First-principles data

BaMn3(PO4)3 [Imma] / r2SCAN+U / ⟨q_Bader⟩(Ba) 1.69 e / ⟨q_Bader⟩(Mn) 1.72 e / ⟨q_Bader⟩(P) 3.86 e / ⟨q_Bader⟩(O) -1.54 e
ZrFeC (zirconium iron carbide) [P-62m] / r²SCAN / ⟨q_Bader⟩(Zr) 1.68 e / ⟨q_Bader⟩(Fe) 0.01 e / ⟨q_Bader⟩(C) -1.69 e